Q: What does r2SCAN give for TiV2Ir (space group P42/mmc)?
A: The B0 is 222 GPa.

Task: estimate the r2SCAN result for LaMgAg4 (space group F-43m).
Answer: B0 76 GPa

Task: estimate the r2SCAN result for RhVO4 (space group Pnc2).
Answer: B0 218 GPa

Task: estimate the r2SCAN result for MgHf2Sn (space group P4/mmm).
Answer: B0 97 GPa

Task: estimate the r2SCAN+rVV10 result for TaSbN2 (space group R-3m).
Answer: B0 161 GPa

Task: estimate the r2SCAN result for BaCa2F7 (space group C2/m).
Answer: B0 66 GPa

Task: estimate the r2SCAN result for HfTiGaC (space group P-3m1).
Answer: B0 148 GPa

Task: estimate the MACE-MPA-0 (machine-learned potential) result for Ru2Co4Cu (space group R3m).
Answer: B0 211 GPa